| formula | symmetry | method | constant-volume heat capacity at 50 K [J/(mol K)] | constant-volume heat capacity at 100 K [J/(mol K)] | constant-volume heat capacity at 200 K [J/(mol K)] | constant-volume heat capacity at 298 K [J/(mol K)] | constant-volume heat capacity at 600 K [J/(mol K)] | constant-volume heat capacity at 1000 K [J/(mol K)] | experiment |
|---|---|---|---|---|---|---|---|---|---|
| trigonal BaVTeO6 | #163 | r2SCAN | 34.2 | 72.0 | 132.3 | 168.3 | 207.0 | 217.8 | - |
| CsPuTeO6 | Imma | r2SCAN | 47.7 | 90.0 | 148.5 | 179.1 | 210.6 | 218.7 | - |
| CaMnSnO4 | Imma | r²SCAN+U | 19.6 | 57.4 | 112.7 | 139.3 | 164.5 | 170.8 | - |
| Cd5Se4S | P3m1 | r²SCAN+rVV10 | 106 | 180 | 227 | 239 | 247 | 248 | - |
| orthorhombic RbNH2SO3 | #61 | r2SCAN | 40.8 | 64.8 | 91.2 | 112.8 | 151.2 | 172.0 | - |
| orthorhombic ScCoSi | #62 | r2SCAN | 7.5 | 30.9 | 56.7 | 65.7 | 72.3 | 73.8 | - |
| tetragonal Mo2FeB2 | #127 | r2SCAN | 8.0 | 36.0 | 75.5 | 96.0 | 116.0 | 121.5 | - |
| trigonal Mg2Ga2S5 | #164 | r²SCAN+rVV10 | 38.7 | 102.6 | 174.6 | 198.9 | 217.8 | 222.3 | - |
| orthorhombic HoAsSe | #62 | r2SCAN | 26.7 | 54.3 | 68.7 | 72.0 | 74.1 | 74.7 | - |
| orthorhombic HoNiC2 | #38 | r2SCAN | 14.8 | 36.0 | 62.0 | 74.8 | 90.0 | 95.6 | - |
| rhombohedral CaGa2Sb2O7 | #155 | r2SCAN | 56 | 119 | 192 | 233 | 277 | 292 | - |
| rhombohedral BaSc3(BO3)4 | #155 | r2SCAN | 46 | 138 | 260 | 330 | 430 | 470 | - |
| orthorhombic ZnSnAsP | #24 | r2SCAN | 28.4 | 57.6 | 84.0 | 92.0 | 97.6 | 99.2 | - |
| BaMnO2Se | Cmcm | r2SCAN | 31.5 | 60.0 | 90.0 | 104.5 | 118.5 | 122.5 | - |
| Cr3C | Pnma | r2SCAN | 6.4 | 31.2 | 65.2 | 80.4 | 94.0 | 97.6 | - |
| rhombohedral MnHf(SO4)3 | #161 | r²SCAN+U | 68 | 136 | 219 | 274 | 360 | 398 | - |
| orthorhombic SnP2N4 | #35 | r2SCAN | 15.4 | 37.8 | 74.9 | 102.9 | 146.3 | 163.1 | - |
| Fe2SiO4 | R-3 | r²SCAN+U | 11.9 | 45.5 | 97.3 | 125.3 | 158.2 | 168.0 | Fe2SiO4 (Pnma): heat capacity = 130 J/(mol K) (298 K) |
| MgCdSeS | R3m | r²SCAN+rVV10 | 30.0 | 58.4 | 84.4 | 92.0 | 97.6 | 99.2 | - |
| rhombohedral AlRhF6 | #148 | r2SCAN | 16.0 | 56.8 | 120.0 | 152.8 | 185.6 | 194.4 | - |
| Li3FeF6 | Pna21 | r²SCAN+U | 25 | 83 | 167 | 204 | 236 | 245 | - |
| Ba2InNbO6 | Fm-3m | r2SCAN | 46 | 107 | 175 | 206 | 236 | 244 | - |
| orthorhombic BaZnTe2O7 | #40 | r2SCAN | 44 | 100 | 174 | 213 | 255 | 267 | - |
| trigonal SrCa2S3 | #164 | r2SCAN | 29.4 | 85.8 | 127.8 | 139.2 | 147.0 | 148.8 | - |